Simulation summary

r2SCAN gives tetragonal cesium iron arsenide CsFe2As2 (space group I4/mmm, tetragonal) a unit cell volume of 243.1 Å³ and a number of formula units Z of 2.
r2SCAN+D4 gives cubic lithium zinc antimonide LiZn3Sb5 (space group P-43m, cubic) a unit cell volume (9 atoms) of 245.6 Å³.
LDA gives tetragonal potassium magnesium thallium fluoride KMgTlF4 (space group I4mm, tetragonal) a cell volume V (14 atoms) of 201.9 Å³.
PBEsol predicts that β1-Ni3Si has a conventional cell volume of 41.47 Å³, a number of atoms in the cell of 4 and a volume per atom of 10.37 Å³.
LDA gives CaAu2Si2 (space group I4/mmm) a unit-cell volume (10 atoms) of 182.0 Å³.
PET-OMAD-S (machine-learned potential) predicts that rhombohedral Al4C3 has a volume of the conventional unit cell (hexagonal axes) of 241.2 Å³ and a number of formula units Z of 3.
r2SCAN gives triclinic GaSi2PO2N4 (space group P1, triclinic) a cell volume (10 atoms) of 121.5 Å³.
r2SCAN predicts that Ti6MnCo (space group Cmmm) has a cell volume V of 240.6 Å³ and a number of formula units Z of 2.
PBEsol predicts that Y2Zn2Pb (space group P4/mbm) has a unit cell volume of 224.9 Å³ and a number of atoms in the cell of 10.
r2SCAN predicts that tetragonal intermetallic Ag2PdAl (space group I4/mmm, tetragonal) has a cell volume V of 126.8 Å³, a number of atoms in the cell of 8 and a volume per atom of 15.85 Å³.
PBEsol predicts that trigonal InAl2PAs2 (space group P3m1, trigonal) has a unit-cell volume (Z = 1) of 142.2 Å³.
PET-MAD-S 1.6 (machine-learned potential) gives hexagonal Sb2Si3S9 (space group P63/m, hexagonal) a cell volume V of 754.9 Å³ and a number of atoms in the cell of 28.